| compound | symmetry | method | E_inv (G0W0, negative for inverted bands) [eV] | energy margin of the class assignment at the G0W0 level [eV] |
|---|---|---|---|---|
| Pb3MgSe2S2 | No. 139 | G0W0@HSE06 with spin-orbit coupling | 0.52 | 0.52 |